Calculated properties

formula	space group	theory	remark	result
Rb3AuPb4	Pmmn	r2SCAN+rVV10	-	unit-cell volume (Z = 2) 637.4 Å³
Sc3RuRh2Al3	P-62m	r²SCAN	-	unit-cell volume (9 atoms) 150.5 Å³
PbSrHfSnO6	P4/mmm	GGA-PBEsol	-	unit-cell volume (20 atoms) 273.7 Å³
In4Ta3NbO16	C2	GGA-PBEsol	-	unit-cell volume (48 atoms) 581.0 Å³
gamma-Si3N4	Fd-3m	CHGNet 0.3.0 (machine-learned potential)	-	unit-cell volume 471.3 Å³; number of atoms in the cell 56; volume per atom 8.417 Å³
alpha-quartz silicon(IV) oxide	P3121	PBE+D3(BJ)	-	unit-cell volume (9 atoms) 113.4 Å³; volume per atom 12.60 Å³
In2As2STe5	R3m	rVV10	-	unit-cell volume (hexagonal axes) 878.3 Å³; number of formula units Z 3
Mn3O4F2	P42/mnm	r2SCAN+U	-	unit-cell volume 188.3 Å³; number of formula units Z 2
LaIn2	Fd-3m	r²SCAN	-	unit-cell volume (24 atoms) 654.8 Å³; volume per atom 27.28 Å³
Bh CoPt	P-6m2	MEAM (force field)	-	unit-cell volume (Z = 1) 27.26 Å³; volume per atom 13.63 Å³
CuCrO4	P-1	r2SCAN+U+rVV10	-	unit-cell volume 139.1 Å³; number of formula units Z 2
CsRbI2	P-6m2	GGA-PBEsol	-	unit-cell volume (4 atoms) 207.1 Å³; volume per atom 51.77 Å³
YAlH6	R-3m	r2SCAN+rVV10	-	unit-cell volume (hexagonal axes) 200.9 Å³; number of atoms in the cell 24
half-Heusler lithium zinc arsenide	-	BLYP	-	unit-cell volume (12 atoms) 225.6 Å³
NbPdGa	Fmm2	HSE	-	unit-cell volume (12 atoms) 185.3 Å³
ScAuC2	Amm2	SevenNet-l3i5 (machine-learned potential)	doubtful: it relaxed to a cell whose proportions differ from the given one's by over 8%	unit-cell volume (Z = 2) 117.6 Å³
CaCd2P2	P-3m1	PET-OMat-S (machine-learned potential)	-	unit-cell volume 113.9 Å³; number of atoms in the cell 5
RhPtPb4	I422	PET-OMat-S (machine-learned potential)	-	unit-cell volume (12 atoms) 284.9 Å³
erbium oxysulphide	P-3m1	SevenNet-0 (machine-learned potential)	-	unit-cell volume (5 atoms) 80.57 Å³; volume per atom 16.11 Å³
LaCu2Ga2	P4/nmm	GGA-PBEsol	-	unit-cell volume 178.2 Å³; number of formula units Z 2
NbMo	Pm-3m	r²SCAN	-	unit-cell volume (2 atoms) 33.36 Å³
MgPbF6	R-3	GGA-PBEsol	-	unit-cell volume (hexagonal axes) 277.7 Å³; number of formula units Z 3
CsCl-type HfRu	-	PET-OMat-S (machine-learned potential)	-	unit-cell volume 34.09 Å³; number of formula units Z 1
Cu3TaSe3Te	R3m	AM05+U	-	unit-cell volume (hexagonal axes) 566.9 Å³; number of formula units Z 3